tetragonal Cu4 S4 Zr1 in P-42m, No. 111 by HSE06+D3 => calculated smallest direct gap 2.40 eV, theoretical density 4.74 g/cm3, energy above the convex hull of competing phases 124 meV atom⁻¹
orthorhombic Fe1 S2 Tl1 in Ima2, No. 46 by DFT (r2SCAN) => max. atomic moment 3.34 Bohr magnetons, saturation magnetization 0.00 T, magnetic energy difference ΔE = E_other − EFM (lowest-energy other order) -553 meV per magnetic atom; vs measured: Fe1 S2 Tl1 (C2/m): ordered moment = 1.85 μB (for Fe, moment perpendicular to chain)